Simulation summary

compound; space group; system; functional; remark; result
Sr3TiMo2O9; C2; -; HSE06 hybrid DFT; -; computed band gap Eg 1.22 eV
Ta-Cu-Al compound TaCu3Al; Cmcm, orthorhombic; -; MACE-MPA-0 (machine-learned potential); doubtful: it relaxed to a cell whose proportions differ from the given one's by over 8%; "Voigt–Reuss–Hill shear modulus 46.41 GPa; modulus of elasticity (Hill average) 126.1 GPa; νH 0.358; polycrystalline longitudinal elastic wave velocity vl 4.689 km s⁻¹; isotropic aggregate VS 2.205 km s⁻¹; elastic Debye temperature θD 307.6 K"
indium titanium oxide In2Ti2O7; C2/m, monoclinic; at 600 K; r2SCAN meta-GGA; -; "cubic anharmonic force as a percentage of the harmonic force at classical thermal displacements 21; percentage share of four-phonon interactions in the scattering of heat-conducting phonons 18; off-diagonal contribution to lattice thermal conductivity in percent 20"
Rh-Zn compound RhZn5; Cmmm, orthorhombic; -; r2SCAN meta-GGA; -; "C44 79.7 GPa; C55 82.3 GPa; C66 49.5 GPa"
Zr3TiN; Pm-3m; -; SevenNet-l3i5 (machine-learned potential); -; bulk modulus 131 GPa
perovskite KMgF3; Pm-3m; interstitial F; r²SCAN with HSE06 band edges; -; "number of unpaired electrons (q = 0) 1; number of unpaired electrons (q = -1) 0.00"
Sc6TeSe3S2; C2/m, monoclinic; -; r2SCAN meta-GGA; -; "hyperbolic window width 0.00 eV; mean ε2 over 800–2500 nm (interband only, no Drude term) 27"
Fe-Ni-Cu compound FeNi15Cu4; P4/mmm, tetragonal; -; r2SCAN meta-GGA; -; "N_3d(EF) of Fe in states/(eV·Fe atom) 0.34; N_3d(EF) of Ni in states/(eV·Ni atom) 0.76; N_3d(EF) of Cu in states/(eV·Cu atom) 0.23"
Sr-Mg compound Sr5Mg4; C2/m, monoclinic; -; r2SCAN meta-GGA; -; "C11 16.5 GPa; C12 16.5 GPa; C13 12.8 GPa; C22 24.7 GPa; C23 15.5 GPa; C33 28.2 GPa"
GeNb3S6; P63/mcm, hexagonal; mobile holes (h⁺); HSE06 with spin–orbit coupling; -; "300 K Seebeck coefficient when doped to 1e+18 carriers per cubic centimeter 10 uV/K; 300 K Seebeck coefficient when doped to 1e+19 carriers per cubic centimeter 10 uV/K; 300 K Seebeck coefficient when doped to 1e+20 carriers per cubic centimeter 10 uV/K; 300 K Seebeck coefficient when doped to 1e+21 carriers per cubic centimeter 8 uV/K"
Zn2Te3O7(TeO3); Pnma, orthorhombic; -; r2SCAN meta-GGA; -; splitting of the top two valence bands 0.00 eV
yttrium aluminum oxide Y6Al2O; Fm-3m, cubic; -; r2SCAN meta-GGA; -; "dω/dP of the highest-frequency phonon 11.1 cm-1/GPa; Grüneisen parameter γi of the highest-wavenumber mode 2.03; smallest Gruneisen parameter of phonon modes at 50 cm-1 and above 0.6; volumetric elastic modulus 65 GPa"
L12 MnPd3; Pm-3m; -; r2SCAN meta-GGA; -; shortest Mn–Pd bond length 2.76 Å
Li-Sr-In compound Li4SrIn8; I4/mmm, tetragonal; -; r2SCAN meta-GGA; -; "shortest Li–In bond length 2.91 Å; shortest Sr–In bond length 3.42 Å"
CaY2HfSe6; Fdd2; -; G0W0 with spin-orbit coupling; -; computed band gap Eg 2.32 eV
yttrium aluminum sulfide Y3Al5S12; Ia-3d, cubic; -; r2SCAN meta-GGA; -; "lattice vibrational free energy at 50 K 46 meV/atom; lattice vibrational free energy at 100 K 44 meV/atom; lattice vibrational free energy at 200 K 32 meV/atom; lattice vibrational free energy at 298 K 10 meV/atom; lattice vibrational free energy at 600 K -96 meV/atom; lattice vibrational free energy at 1000 K -295 meV/atom"
ScTaAl; P4/nmm; -; r2SCAN meta-GGA; -; ρλ product along the least favorable axis 60.5 ×10⁻¹⁶ Ω m²
Nb3SiTe6; Pnma; (010) surface, ending in 3 Te over Nb3Si; r²SCAN+rVV10; -; "cleavage energy per unit area 23.8 meV Å⁻²; direction-averaged surface stress (tensile positive) 0.1 N/m"
sodium tantalum oxide NaTaO2; P63/mmc, hexagonal; -; r2SCAN meta-GGA; -; highest principal lattice thermal conductivity (LTC) at 300 K from an r2SCAN phonon BTE calculation 65.13 W/m-K
Ti-Pt-Al compound TiPt3Al2; P-3m1, trigonal; -; r2SCAN meta-GGA; -; "hyperbolic window width 0.00 eV; mean ε2 over 800–2500 nm (interband only, no Drude term) 38"
GeSi6C7; P63; -; r2SCAN meta-GGA; -; "volumetric mass density 3.66 g/cm³; energy above the convex hull of competing phases 59 meV/atom; cohesive energy of the solid 6.28 eV/atom"
TiReSSe3; P3m1, trigonal; -; rVV10; -; bulk modulus 48 GPa
strontium lead fluoride SrPbF6; R-3, rhombohedral; -; DSH; -; computed band gap Eg 7.50 eV
SiC; P3m1; +3% uniaxial strain along [11-20]; non-SCC DFTB (tight binding); -; lowest optical phonon frequency at Γ (imaginary shown as negative) 163.4 cm-1
magnesium indium aluminum oxide MgInAlO4; P4122, tetragonal; -; r2SCAN meta-GGA; -; isochoric specific heat capacity (298 K) 0.545 J g⁻¹ K⁻¹
BiPS4; Ibca, orthorhombic; -; r²SCAN, corrected for spin-orbit coupling; -; E_f -0.32 eV/atom
InAl3PSb3; R3m; on the lattice of GaAl3PSb3; HSE06 hybrid DFT; -; computed band gap Eg 1.14 eV
V3WSb4O20; P2, monoclinic; -; r²SCAN+rVV10; -; E_f -1.82 eV/atom
K2NaOCl; Amm2; -; r²SCAN+rVV10; -; "density-of-states mass of conduction electrons 0.43 m0; effective density of states in the conduction band at 300 K 7e+18 cm^-3; gap to the next-higher conduction band 2.25 eV; effective mass (holes) 2.1 m0; valence band DOS mass 12 m0; effective DOS Nv (T = 300 K) 1e+21 cm^-3"
Ni-Pt-Al compound Ni5PtAl2; Pbam, orthorhombic; -; r2SCAN meta-GGA; -; "shortest Ni–Al bond length 2.47 Å; minimum Ni–Ni interatomic distance 2.48 Å; shortest Pt–Al bond length 2.56 Å"
Cd(HF)(AsF6)2; P21/c, monoclinic; v(H) defect, in the growth that favours it most; r²SCAN with HSE06 band edges; -; E_form (EF at midgap) 1.52 eV
Zr-Mo-Al compound Zr2MoAl; P4/mmm, tetragonal; -; r2SCAN meta-GGA; -; mean ε2 over 800–2500 nm (interband only, no Drude term) 30